## hexagonal LaCl (lanthanum monochloride) (space group P63/mmc)
r²SCAN+rVV10 results
crystal density: 5.56 g/cm3
crystal binding energy relative to isolated atoms: 4.62 eV per atom
DOS at EF: 0.613 per eV per atom

## LiHS (space group I222)
r²SCAN results
crystal density: 1.39 g/cm3
crystal binding energy relative to isolated atoms: 3.14 eV per atom
measured: LiHS (P42/mmc): density = 1.38 g/cm³

## Ti5N4 (space group I4/mmm)
r²SCAN results
crystal density: 5.24 g/cm3
E_hull (compound itself excluded from the hull): 48 meV/atom
crystal binding energy relative to isolated atoms: 6.50 eV per atom
DOS at EF: 0.36 per eV per atom

## rhombohedral RbCuH2 (space group R-3m)
r²SCAN results
crystal density: 2.62 g/cm3
crystal binding energy relative to isolated atoms: 2.34 eV per atom